Calculated properties

crystal, space group, theory, remark, result
Li7CN2, P4/mmm, r²SCAN, the magnetic order is undecided, total magnetic moment per formula unit 0.71 μB
B20 PtAl, P2₁3, r²SCAN, -, total magnetic moment 0.00 μB/formula unit
cubic HfTcRhIn, F-43m, r²SCAN, -, magnetic moment per formula unit 0.00 μB
monoclinic Co(SO₄)₂, C2/m, r²SCAN+U+rVV10, -, total magnetic moment per formula unit 0.00 μB
olivine-type CaMgGeO₄, -, r²SCAN+U, -, net magnetic moment 0.00 μB/formula unit
rhombohedral La₄Tl₃, R-3, r²SCAN, -, net magnetic moment 0.00 μB/formula unit
trigonal NaLa₂Se₃, P-3m1, r²SCAN+rVV10, -, magnetic moment 0.00 μB/formula unit
rhombohedral CuZnVO₄, R3, r²SCAN+U, -, total spin moment 0.00 μB/formula unit
Pu2Pt2In, P4/mbm, GGA-PBEsol, not the ground state, net moment 10.36 μB/formula unit
tetragonal CrFe₂ScN, P4/mmm, optB88-vdW, another spin order may be lower, total magnetic moment per formula unit 1.31 μB
monoclinic LaCoHf₂N₄, C2/m, r²SCAN, the magnetic order is undecided, net moment per formula unit 0.00 μB
monoclinic AgGaSn₂Bi₄, P2₁/m, r²SCAN+rVV10, -, magnetic moment 0.00 μB per formula unit